First-principles data

With PET-OMat-S (machine-learned potential), we obtain for Ni₇Au (space group #225) a volume of 11.7 Å³/atom. With hybrid DFT (HSE06), we obtain for a random alloy of Lu₀.₅Tb₀.₅VO₄ (space group #141) (remark: 4f levels left out) a calculated bowing parameter b of the energy gap of 0.02 eV. With DFT (r2SCAN), we obtain for PbNaK₂F₆ (space group #14) an unsigned quadrupole coupling constant (QCC) of Na of 0.387 MHz, a highest pure quadrupole resonance frequency of sodium of 0.195 MHz, a Pb-site Vzz of 2.41 ×10²¹ V/m² and a lead electric field gradient (EFG) asymmetry parameter of 0.69. With hybrid DFT (HSE06), we obtain for C₁₅H₁₃Cl₃EuN₃O (space group #2) a calculated band-gap energy of 1.78 eV. Calculations on ordered Ga₀.₅Al₀.₅F₃ (space group #148) with DFT (r2SCAN) yield an elastic tensor component C11 of 105 GPa, an elastic tensor component C12 of -31.1 GPa, an elastic tensor component C13 of 37.8 GPa, an elastic tensor component C33 of 167 GPa, an elastic tensor component C44 of 81.1 GPa and an elastic tensor component C14 of -33.2 GPa. Calculations on Ti3TeCl7 (space group P3m1) with r²SCAN+U+rVV10 yield a bulk/shear modulus ratio of 1.66, a vl of 3.05 km s⁻¹, a transverse wave speed cT of 1.76 km s⁻¹, a mean sound velocity vm of 1.96 km s⁻¹, a θ_Debye of 198 K and a glass limit of κ_lat of 0.42 W/mK. Calculations on AlPdRhNi (space group #216) with DFT (r2SCAN) yield a nickel 3d density of states at the Fermi energy per eV per nickel atom of 1.27, a rhodium 4d density of states at the Fermi energy per eV per rhodium atom of 0.62, a palladium 4d density of states at the Fermi energy per eV per palladium atom of 0.28 and an aluminum 3p density of states at the Fermi energy per eV per aluminum atom of 0.090. Calculations on Hf2ZrO (space group Cc) with DFT (r2SCAN) yield a distance between the nearest hafnium and oxygen atoms of 2.24 Å and a distance between the nearest zirconium and oxygen atoms of 2.27 Å. With r²SCAN+rVV10, we obtain for (ClF₂)(AsF₆) (difluorochloronium hexafluoroarsenate) (space group #15) an electron occupation of the 4s subshell per arsenic atom of 0.6, an As 4s-band center vs. VBM (occupied states) of -8.74 eV, an electron occupation of the 4p subshell per arsenic atom of 0.9, an As 4p-band center vs. VBM (occupied states) of -4.80 eV, an electron occupation of the 3p subshell per chlorine atom of 3.4 and a Cl 3p-band center vs. VBM (occupied states) of -4.48 eV. Calculations on Ba₂SnO₄(001) (I4/mmm) deposited on BiOF(001) (P4/nmm) with r²SCAN+rVV10 with HSE06 band edges yield a valence band offset (film relative to the substrate) of 2.09 eV and a conduction band offset (film relative to the substrate) of 2.31 eV. Calculations on VCaNa₂Cl₆ (space group #146) with r²SCAN+U yield a density of states effective mass for electrons of 9.0 m_0, a CB effective density of states at 300 K of 6.8e+20 cm^-3, a gap to the next-higher conduction band in the same spin channel of 0.00 eV, an energy of the opposite-spin conduction band minimum above the CBM of 0.84 eV, a valence-band hole effective mass of 16 m_0 and a hole density-of-states effective mass of 13 m_0. With DFT (r2SCAN), we obtain for IrCoCr₂ (space group #123) a CIELAB lightness L* of 82, a CIELAB a* of -2, a CIE b* of -3 and a colour coordinate C* (CIELAB) of 4. Calculations on In₃Au₂AgY₂Sr (space group #38) with DFT (r2SCAN) yield a bulk modulus B0 of 72 GPa. Calculations on InSnSb (space group P3m1) with r²SCAN+rVV10 yield an imaginary part of the dielectric constant due to interband transitions at 3 eV of 7.9 and an imaginary part of the dielectric constant due to interband transitions at 5 eV of 3.9. Calculations on Ba5Mg (space group P-62m) with DFT (r2SCAN) yield a mass density of 3.592 g cm⁻³, a ⟨dNN⟩ of 4.114 Å, a length of lattice vector a of 7.462 Å, a unit cell dimension c of 6.815 Å and a shortest Mg nearest-neighbor distance of 4.118 Å. With DFT (r2SCAN), we obtain for zircon scandium vanadate a directionally averaged hole effective mass (harmonic mean) of 3.632 m_0, a VRH shear modulus G of 51.97 GPa, a VRH-averaged elastic modulus E of 141.0 GPa, an elastic stiffness c11 of 279.1 GPa, an elastic stiffness c12 of 83.73 GPa and an elastic stiffness c13 of 109.7 GPa.